First-principles data

[r2SCAN] La2S6TiV [P21/c, No. 14]: C44 = 54.6 GPa, C55 = 37.3 GPa, C66 = 46.5 GPa, C15 = -0.6 GPa, C25 = -1.7 GPa, C35 = 4.5 GPa
[r2SCAN] Sr2Ga3Si [P-6m2]: reflectance (λ = 450 nm) = 49 %, reflectance (λ = 550 nm) = 35 %, reflectance (λ = 633 nm) = 34 %, reflectance (λ = 650 nm) = 33 %